First-principles data

Task: estimate the r2SCAN result for orthorhombic Ca2Pd2P (space group Immm).
Answer: wavelength of the dip in reflectivity 400 nm and minimum reflectance of the dip 35 %

Q: What does r2SCAN give for orthorhombic Np2PuS6 (space group Immm)?
A: The conduction-band effective mass is 5.40 m₀.

Task: estimate the r2SCAN+rVV10 result for monoclinic Rb2Ta3Cl9 (space group C2/m).
Answer: average QTAIM atomic volume of Rb 27.9 Å^3, average QTAIM atomic volume of Ta 13.8 Å^3 and average QTAIM atomic volume of Cl 29.2 Å^3

Q: What does r2SCAN give for VCoRhIr (space group Pmmm)?
A: The second-order elastic constant C11 is 412 GPa, the second-order elastic constant C12 is 208 GPa, the second-order elastic constant C13 is 191 GPa, the second-order elastic constant C22 is 371 GPa, the second-order elastic constant C23 is 184 GPa and the second-order elastic constant C33 is 400 GPa.

Q: What does r2SCAN+rVV10 give for orthorhombic GePS (space group Pnna)?
A: The electron effective mass parallel to the layers is 1.1 m₀, the density of states effective mass for electrons is 1.6 m₀, the effective density of states in the conduction band at 300 K is 5.2e+19 per cm³, the energy separation to the next conduction band is 0.22 eV, the effective mass (holes) is 0.77 m₀ and the m_h* (∥ layers) is 0.85 m₀.

Task: estimate the r2SCAN result for ThFe2Al10 (space group Cmcm).
Answer: Th 6d PDOS at E_F (states/eV/Th atom) 0.30, Th 5f PDOS at E_F (states/eV/Th atom) 0.15, Fe 3d PDOS at E_F (states/eV/Fe atom) 0.46 and Al 3p PDOS at E_F (states/eV/Al atom) 0.097

Task: estimate the r2SCAN result for La2Co3Ge5 (space group Ibam).
Answer: La 5d PDOS at E_F (states/eV/La atom) 0.49, La 4f PDOS at E_F (states/eV/La atom) 0.085, Co 3d PDOS at E_F (states/eV/Co atom) 0.88, Ge 4s PDOS at E_F (states/eV/Ge atom) 0.025 and Ge 4p PDOS at E_F (states/eV/Ge atom) 0.27

Q: What does HSE06 give for Cs2RbVCl6 (space group Fm-3m)?
A: The largest absolute integrated magnetization in any V atomic sphere is 1.75 μB.

Task: estimate the DD-RSH-CAM result for a S vacancy in monoclinic Bi2MgS4 (space group C2/m) (4i Wyckoff site with reduced coordinates (0.17, 0, 0.68)) (remark: further charges may be stable).
Answer: ε(2+/0) − E_v 1.45 eV and E_c − ε(2+/0) 1.00 eV

Task: estimate the r2SCAN result for orthorhombic La6MgAl5 (space group Cmmm).
Answer: worst-axis resistivity scaling figure of merit ρ_0 × λ 34.1 ×10⁻¹⁶ Ω m²

Q: What does r2SCAN+rVV10 give for tetragonal CmTe2O5Br (space group I4/mmm)?
A: The hull distance is 0.0 meV atom⁻¹, the cohesive energy is 4.59 eV per atom, the mass density is 8.17 g/cm^3, the net magnetic moment is 0.00 μB per formula unit and the heat of formation with spin-orbit effects included is -1.803 eV per atom.

Q: What does r2SCAN+rVV10 give for monoclinic VMo2Te6 (space group C2/m)?
A: The Te 5p orbital occupancy per atom is 4.2 and the normalized first moment of the occupied Te 5p projected density of states about E_F is -2.93 eV.

Q: What does r2SCAN give for tetragonal CaCu4P2 (space group P4_2/mnm)?
A: The worst-axis resistivity scaling figure of merit ρ_0 × λ is 45.7 ×10⁻¹⁶ Ω m².

Task: estimate the r2SCAN result for a pair of As_Zn and Zn_As antisite defects in hexagonal Ba2Zn2As2O (space group P6_3/mmc) (charge: 0).
Answer: formation energy of a close antisite pair 3.18 eV

Task: estimate the r2SCAN result for RbFeNpN3 (space group P-1).
Answer: average QTAIM atomic volume of Rb 27.0 Å^3, average QTAIM atomic volume of Fe 10.3 Å^3, average QTAIM atomic volume of Np 17.6 Å^3 and average QTAIM atomic volume of N 17.2 Å^3

Q: What does HSE06 + SOC give for monoclinic Tl2ZrS3 (space group P2_1/m)?
A: The 900 K intrinsic carrier concentration is 2.7e+16 per cm³.

Task: estimate the r2SCAN result for hexagonal Sc5Rh3 (space group P6_3/mcm).
Answer: wavelength of the dip in reflectivity 510 nm and minimum reflectance of the dip 47 %

Task: estimate the r2SCAN result for a Ti3Sn gate on a-ZrO2 (remark: a learned potential made the glass; this method failed a lab check: effective work function on HfO₂).
Answer: effective work function of the metal on the dielectric 3.82 eV

Q: What does r2SCAN+rVV10 give for Cmce BaSiN2(010) on P63mc GaN(11-20)?
A: The interfacial work of separation is 0.514 J/m^2, the minimum distance across the interface d_min is 3.09 Å and the dipole-induced potential shift at the interface is -1.80 eV.

Q: What does r2SCAN give for monoclinic MoAs2 (space group C2/m) (10 GPa)?
A: The B_0 is 196 GPa.

Q: What does r2SCAN with HSE06 band edges give for an O vacancy in tetragonal Li5TlO4 (space group P4_2/nmc) (8g (0.25, 0.64, 0.02), in the defect's most favourable growth limit) (remark: further charges may be stable)?
A: The defect formation energy with E_F halfway between the VBM and CBM is 0.93 eV.

Q: What does r2SCAN give for MgNb2Ru5B2 (space group P4/mbm)?
A: The unscreened Drude plasma frequency ħω_p is 3.75 eV, the unscreened plasma energy (minimum over polarisation directions) is 2.62 eV, the lowest-energy plasmon is 23.52 eV, the solar absorptivity of the opaque material is 44 %, the luminous transmittance of a 10 nm thick film is 14 % and the width of the energy range where the principal components of Re ε differ in sign is 0.00 eV.

Q: What does r2SCAN give for orthorhombic Hf6Rh5Zn (space group Immm)?
A: The intensity reflection coefficient at 450 nm is 35 %, the intensity reflection coefficient at 550 nm is 43 %, the intensity reflection coefficient at 633 nm is 55 % and the intensity reflection coefficient at 650 nm is 57 %.

Q: What does r2SCAN give for tetragonal Co2Ni3 (space group I4/mmm)?
A: The volume is 10.6 Å^3/atom.